LiBaAs (P-6m2, hexagonal), H in an interstitial position (H_{i}) | r2SCAN+rVV10 with HSE06 band edges | E(+1/-1) - E_VBM: 0.21 eV | E_CBM - E(+1/-1): 1.01 eV
Pb2NbO2(SeO3)2Cl (P2_1, monoclinic), Tl replacing Pb (TlPb), site 2a: 0.18 0 0.2 | r2SCAN with HSE06 band edges (remark: further charges may be stable) | E(+1/-1) - E_VBM: 1.05 eV | E_CBM - E(+1/-1): 2.54 eV
In2MoO4(TeO3)2 (P2_1/c, monoclinic), O self-interstitial (O_{i}) | HSE06 hybrid DFT | E(+2/0) - E_VBM: 1.21 eV | E_CBM - E(+2/0): 2.71 eV | E(0/-2) - E_VBM: 2.35 eV | E_CBM - E(0/-2): 1.57 eV
wurtzite ZnO (P6_3mc, hexagonal), Ag-N pair (AgZn–NO) | HSE06 hybrid DFT | E(+3/+2) - E_VBM: 0.27 eV | E_CBM - E(+3/+2): 2.26 eV | E(+2/0) - E_VBM: 0.95 eV | E_CBM - E(+2/0): 1.58 eV | E(0/-1) - E_VBM: 1.27 eV | E_CBM - E(0/-1): 1.26 eV
Ag2HgGeS4 (I-42m, tetragonal), Li replacing Hg (LiHg) | HSE06 hybrid DFT | E(0/-1) - E_VBM: 0.05 eV | E_CBM - E(0/-1): 1.18 eV
bixbyite In2O3 (Ia-3), C on O's site next to Ga on In's site | HSE06 hybrid DFT (remark: C_O–Ga_In(+6) may not be converged) | E(+6/+4) - E_VBM: 1.57 eV | E_CBM - E(+6/+4): 1.03 eV
BaSb2O6 (P-31m), Sb vacancy | HSE06 hybrid DFT | E(-4/-5) - E_VBM: 4.55 eV | E_CBM - E(-4/-5): 0.28 eV
Na2HgO2 (I4/mmm), F on O's site | HSE06 hybrid DFT | E(+1/0) - E_VBM: 1.62 eV | E_CBM - E(+1/0): 1.33 eV | E(0/-1) - E_VBM: 2.42 eV | E_CBM - E(0/-1): 0.53 eV
anti-Ruddlesden-Popper Ca4Sb2O (I4/mmm), F on O's site | r2SCAN+rVV10 with HSE06 band edges (remark: further charges may be stable) | E(+1/0) - E_VBM: 1.53 eV | E_CBM - E(+1/0): 0.01 eV
Mg4CdS5 (I-4m2, tetragonal), Cd-on-S antisite (CdS), Wyckoff 4f, x = 0, y = 0.5, z = 0.05 | r2SCAN with HSE06 band edges | E(+3/+2) - E_VBM: 0.17 eV | E_CBM - E(+3/+2): 3.57 eV | E(+2/+1) - E_VBM: 2.20 eV | E_CBM - E(+2/+1): 1.54 eV | E(+1/0) - E_VBM: 2.46 eV | E_CBM - E(+1/0): 1.28 eV
Lu2WO6 (P212121), Zr on Lu's site, site 4a at 0.01 0.1 0.47 | r2SCAN with HSE06 band edges (remark: further charges may be stable) | E(+1/0) - E_VBM: 3.88 eV | E_CBM - E(+1/0): 1.09 eV
CaZnSi2O6 clinopyroxene, Al replacing Si (AlSi) | r2SCAN with HSE06 band edges | E(0/-1) - E_VBM: 1.72 eV | E_CBM - E(0/-1): 4.45 eV
Ge(TeO3)2 (P2_1/c, monoclinic), Ge self-interstitial (Ge_{i}) | r2SCAN with HSE06 band edges (remark: further charges may be stable) | E(+4/+2) - E_VBM: 0.87 eV | E_CBM - E(+4/+2): 4.50 eV | E(+2/+1) - E_VBM: 2.71 eV | E_CBM - E(+2/+1): 2.66 eV | E(+1/0) - E_VBM: 2.85 eV | E_CBM - E(+1/0): 2.53 eV
Sr2ZnP2 (Cmc2_1, orthorhombic), H in an interstitial position (H_{i}) | r2SCAN+rVV10 with HSE06 band edges | E(+1/-1) - E_VBM: 0.79 eV | E_CBM - E(+1/-1): 0.76 eV
C18H6F6N2O4 (P2_1/c, monoclinic), S replacing F (SF), on the 4e position, fractional coordinates 0.33, 0.02, 0.72 | r2SCAN+rVV10 with HSE06 band edges (remark: further charges may be stable) | E(0/-1) - E_VBM: 1.83 eV | E_CBM - E(0/-1): 1.57 eV
Ca2Al2O5 (Ima2, orthorhombic), Pr replacing Ca (PrCa) | r2SCAN with HSE06 band edges (remark: 4f levels left out) | E(-1/-2) - E_VBM: 5.20 eV | E_CBM - E(-1/-2): 0.10 eV
Sr3O(CO4) (I4/mcm, tetragonal), Li in an interstitial position (Li_{i}) | HSE06 hybrid DFT (remark: further charges may be stable) | E(+1/0) - E_VBM: 5.56 eV | E_CBM - E(+1/0): 1.02 eV
AgCd2InS4 (I-42m, tetragonal), Y replacing Cd (YCd) | DD-RSH-CAM | E(+1/0) - E_VBM: 2.27 eV | E_CBM - E(+1/0): 0.03 eV
Ag2CdSnSe2S2 (Fmm2, orthorhombic), Sn monovacancy (VSn) | HSE06 hybrid DFT | E(+2/+1) - E_VBM: 0.44 eV | E_CBM - E(+2/+1): 0.47 eV | E(+1/0) - E_VBM: 0.76 eV | E_CBM - E(+1/0): 0.15 eV
delafossite AgRhO2 (R-3m, rhombohedral), Rh self-interstitial (Rh_{i}) | r2SCAN with HSE06 band edges | E(0/-1) - E_VBM: 1.18 eV | E_CBM - E(0/-1): 0.93 eV
cristobalite-type BPO4 (I-4, tetragonal), Be replacing B (BeB) | r2SCAN with HSE06 band edges (remark: further charges may be stable) | E(0/-1) - E_VBM: 2.50 eV | E_CBM - E(0/-1): 7.02 eV
K2NiF4-type Ba2ZrS4, Ba self-interstitial (Ba_{i}) | r2SCAN+rVV10 with HSE06 band edges (remark: further charges may be stable; The perfect crystal gains by a distortion that a defect or a carrier set off in another calculation, so it is probably unstable at 0 K, and these numbers are for the undistorted form) | E(+2/+1) - E_VBM: 1.34 eV | E_CBM - E(+2/+1): 0.01 eV | E(+1/0) - E_VBM: 1.35 eV | E_CBM - E(+1/0): 0.00 eV
zincblende ZnTe, Te self-interstitial (Te_{i}) | HSE06 hybrid DFT | E(+1/0) - E_VBM: 0.39 eV | E_CBM - E(+1/0): 1.93 eV
Li8PbO6 (R-3, rhombohedral), F replacing O (FO) | HSE06 hybrid DFT | E(+1/0) - E_VBM: 3.25 eV | E_CBM - E(+1/0): 0.83 eV | E(0/-1) - E_VBM: 3.30 eV | E_CBM - E(0/-1): 0.79 eV